Al₃SeTe₂ [No. 12] / DFT (r2SCAN) / conventional cell volume 280.9 Å³ / number of formula units Z 2